According to r2SCAN+U, Ge7V3O20 (space group Cmmm) has a ΔH_f of -2.08 eV atom⁻¹.
According to DFT-r2SCAN, Ba3PtZrS6 (space group Cc) has a ΔH_f of -1.92 eV atom⁻¹.
At the r2SCAN+rVV10 level, GeTaWS7 (space group Pmc21) shows a ΔH_f of -0.53 eV atom⁻¹.
At the DFT-PBEsol level, VMoGe4 (space group Cmmm) shows a ΔH_f of -0.23 eV atom⁻¹.